Calculated properties

Formula & Space group & Theory & Electronic specific heat coefficient [mJ/(mol K²)] \\
\hline
W2TiAl intermetallic & P4_2/mmc & PBEsol+DMFT & 11.912 \\